DFT results

When SnHgAg2Se4 (Pmn21) is measured, the density is 6.523 g/cm³ (orthorhombic, calculated from X-ray data).
Q: What does HSEsol give for wurtzite-stannite SnHgAg2Se4?
A: The theoretical E_g^dir is 0.38 eV, the density is 6.50 g/cm³ and the energy relative to competing phases is -15 meV/atom.

Q: What does HSE give for PtNi2Rb2S4 in No. 69?
A: The theoretical E_g^dir is 2.37 eV, the theoretical E_g^SOC is 2.19 eV and the theoretical minimum vertical band gap in the presence of SOC is 2.31 eV.

Task: estimate the HSE result for cesium selenocyanate (CsSeCN) in No. 62.
Answer: theoretical E_g^dir 4.93 eV and theoretical E_g^SOC 4.92 eV

Task: estimate the r2SCAN+rVV10 result for TcCuCl6 in No. 12.
Answer: theoretical E_g^dir 0.67 eV

Task: estimate the HSE result for KNa(SH)2 in C2/m.
Answer: theoretical E_g^dir 4.33 eV and theoretical E_g^SOC 4.33 eV

Task: estimate the r2SCAN+rVV10 result for HgFr2PoS in No. 11.
Answer: theoretical E_g^dir 0.88 eV, theoretical E_g^SOC 0.74 eV and theoretical minimum vertical band gap in the presence of SOC 0.74 eV

Task: estimate the HSE result for HgKCsGe in No. 40.
Answer: theoretical E_g^dir 0.95 eV

Q: What does HSE give for C14H16N2O3S in No. 7?
A: The theoretical E_g^dir is 3.22 eV and the theoretical E_g^SOC is 3.19 eV.

Q: What does r2SCAN+rVV10 give for YCe2Rb3S6 in No. 12?
A: The theoretical E_g^dir is 0.79 eV.

Q: What does HSE give for C15H12ClF2N3O3 in P-1?
A: The theoretical E_g^dir is 2.45 eV and the theoretical E_g^SOC is 2.42 eV.

Q: What does HSE give for potassium pentafluorotellurate (KTeF5) in No. 57?
A: The theoretical E_g^dir is 7.02 eV.

Task: estimate the G₀W₀@HSE06 result for double perovskite cesium sodium bismuth chloride (geometry: r2SCAN-rVV10).
Answer: theoretical E_g^dir 6.51 eV